Within r2SCAN+rVV10, the Mo(110)/LaAlO3(11−20) interface is found to have a spacing of 1.81 Å.
the Pd(001)/Ti-ended PbTiO3(100) interface was studied in r2SCAN+rVV10, where its spacing equals 2.07 Å.
Within r2SCAN+rVV10, the Pd(001)/baddeleyite-structured HfO2(−111) interface is found to have a spacing of 1.62 Å.
the Pt(111)/CeO2(110) interface was studied in r2SCAN+rVV10, where its spacing equals 2.24 Å.
Within r2SCAN+rVV10, the Mo(110)/polar orthorhombic hafnia-structured HfO2(110) interface is found to have a spacing of 1.76 Å.
the Bi(0001)/HfC(110) interface was studied in r2SCAN+rVV10, where its spacing equals 1.89 Å.
Within r2SCAN+rVV10, the Ir(111)/WO3(−101) interface is found to have a spacing of 2.00 Å.
the Mg(0001)/Hf-ended SrHfO3(010) interface was studied in r2SCAN+rVV10, where its spacing equals 1.95 Å.
the Co(0001)/Si-ended RuSi(111) interface was studied in r2SCAN+rVV10, where its spacing equals 1.74 Å.
Within r2SCAN+rVV10, Pt(111) on HfO2(001) (baddeleyite structure) is found to have a spacing of 1.74 Å.